monoclinic Sc6SnSe5 in C2/m, No. 12 by r²SCAN => L* 68, a* value -3, CIELAB b* 2, chroma C* 4
tetragonal LaAu2InAl in P4/nmm, No. 129 by r²SCAN => L* 79, a* value -4, CIELAB b* 14, chroma C* 15
tetragonal Ti5NiIr4 in P4/mmm, No. 123 by r²SCAN => L* 77, a* value -1, CIELAB b* -1, chroma C* 1
cubic V6MnGa in Pm-3, No. 200 by r²SCAN => L* 83, a* value 0.00, CIELAB b* 7, chroma C* 7